Simulation summary

LiCa2NTe (P4/mmm, #123) by r²SCAN → unit cell volume 101.5 Å³, number of atoms in the cell 5, volume per atom 20.31 Å³
Ba(IO3)2·H2O (C2/c, #15) by r²SCAN+rVV10 → conventional cell volume (Z = 4) 696.0 Å³
Sn(OH)Br (C2/m, #12) by r²SCAN+rVV10 → unit-cell volume (Z = 4) 293.8 Å³
In3Ga4As7 (R3m, #160) by PBEsol → volume of the conventional unit cell (hexagonal axes) 1053 Å³, number of formula units Z 3
YScCO (R-3m, #166) by SCAN+rVV10 → conventional cell volume (hexagonal axes, Z = 6) 369.3 Å³
Ag2ZnS2 (P21/c, #14) by PET-OMAD-S (machine-learned potential) → volume of the unit cell (10 atoms) 184.6 Å³
PdOsCl7 (P42/mmc) by r²SCAN → conventional cell volume 493.9 Å³, number of atoms in the cell 18
TaTiRu3 (Cmcm, #63) by PBEsol → cell volume (20 atoms) 294.6 Å³
AgPt (P4/nmm, #129) by WC → volume of the unit cell 63.37 Å³, number of formula units Z 2
Y2FeGa6 (Fm-3m, #225) by PBEsol → unit cell volume 628.2 Å³, number of atoms in the cell 36
Pb3Hg2S5 (C2/m, #12) by SevenNet-l3i5 (machine-learned potential) → unit cell volume 510.8 Å³, number of atoms in the cell 20, volume per atom 25.54 Å³
Cu4AsTe3 (Fmm2) by r²SCAN → unit cell volume (Z = 8) 1432 Å³
Tl2Np2O7 (C2/m, #12) by r²SCAN → volume of the conventional unit cell (Z = 2) 389.8 Å³
Ga2AlN3 (P63mc) by PET-MAD-S 1.6 (machine-learned potential) → unit cell volume 132.7 Å³, number of formula units Z 2, volume per atom 11.06 Å³
PbTaO3 (Pm-3m) by PBE → volume of the conventional unit cell 68.11 Å³, number of atoms in the cell 5, volume per atom 13.62 Å³
HgZn2CdS4 (Pm, #6) by WC → unit-cell volume 174.6 Å³, number of formula units Z 1
In3AsSb2 (I-4m2, #119) by SCAN → unit-cell volume (Z = 2) 389.3 Å³
n = 2 Ruddlesden–Popper Sr3Ti2O7 by PBEsol → cell volume V (Z = 2) 306.5 Å³
EuGeN2 (P3m1) by PET-OMat-S (machine-learned potential) → cell volume 65.14 Å³, number of atoms in the cell 4, volume per atom 16.29 Å³
GdAu (Pmma, #51) by r²SCAN → unit cell volume (Z = 2) 94.84 Å³
CrVO4 (Cmmm, #65) by LDA → cell volume V 110.8 Å³, number of atoms in the cell 12, volume per atom 9.229 Å³
Fe2NiB (I-4, #82) by r²SCAN → unit-cell volume 308.8 Å³, number of formula units Z 8, volume per atom 9.650 Å³
Sc2In2TeSe3 (R3m, #160) by PBEsol → unit cell volume (hexagonal axes) 1230 Å³, number of formula units Z 6
FeAlGe (P4/nmm, #129) by r²SCAN+rVV10 → unit cell volume (6 atoms) 83.92 Å³
InGaAsSb (R3m, #160) by PET-MAD-S 1.6 (machine-learned potential) → unit cell volume (hexagonal axes) 689.2 Å³, number of formula units Z 6, volume per atom 28.72 Å³
CsYHgSe3 (Cmcm, #63) by optB86b-vdW → volume of the conventional unit cell 738.5 Å³, number of formula units Z 4
ZrReSi (Pnma) by r²SCAN → unit-cell volume (Z = 4) 194.2 Å³, volume per atom 16.18 Å³
Sc5Pt4Hg (P4/mmm, #123) by PBEsol → unit cell volume 179.8 Å³, number of formula units Z 1, volume per atom 17.98 Å³
ScHAt2 (P63/mmc, #194) by HSE06+D3 → unit cell volume 206.5 Å³, number of atoms in the cell 8, volume per atom 25.81 Å³
B3As2Bi (P3m1, #156) by LDA → cell volume (Z = 1) 91.88 Å³, volume per atom 15.31 Å³
rock-salt HfN (Fm-3m, #225) by rev-vdW-DF2 → unit cell volume (8 atoms) 92.72 Å³
Cs2AgSbCl6 double perovskite by SCAN → unit-cell volume 1216 Å³, number of atoms in the cell 40